First-principles data

| Compound | Space group | Theory | Magnetic moment [μB per formula unit] |
|---|---|---|---|
| tetragonal ScZr₄Te₄ | I4/m | r2SCAN+rVV10 | 1.29 |